Computed values

formula; symmetry; system; theory; remark; enthalpy of formation [eV atom⁻¹]; experiment
MnFePt2; I-4m2; -; PET-OMat-S (machine-learned potential); -; -0.23; -
fluorite-type NiSi2; -; -; PBEsol; -; -0.45; formation enthalpy = -94.2 kJ/mol (298 K)
Ca3N2; C2/m; -; r2SCAN; -; -0.86; Ca3N2 (Ia-3): formation enthalpy = -436.4 kJ/mol (298 K)
Fe2MnCo5Al4; I4/mmm; -; BLYP; doubtful: it includes the strain energy of another functional's geometry; -0.32; -
IrAgCuAl5; P3m1; -; OFR2; -; -0.31; -
CuNi2Te4; Fd-3m; -; r2SCAN; -; -0.19; -
ZrSiS0.25Se0.75; P4/nmm; random alloy; r2SCAN; -; -1.24; -
CuAl4GaO8; R3m; -; TM; -; -2.52; -
V6RhGe; Pm-3; -; r2SCAN; -; -0.35; -
K4MnCl6; Im-3m; -; r2SCAN+U+rVV10; -; -2.03; -
K2NaGaSb2; Ibam; -; r2SCAN+rVV10; -; -0.56; -
chalcopyrite AuInTe2; -; -; r2SCAN; -; -0.30; -
Co2NiPdAl4; R-3m; -; r2SCAN; -; -0.64; -
Sr6STeSe4; C2/m; -; PBEsol; -; -2.03; -
Re2P; Pnma; -; r2SCAN+rVV10; -; -0.32; -
Ga3C; P-1; -; r2SCAN; -; 0.05; -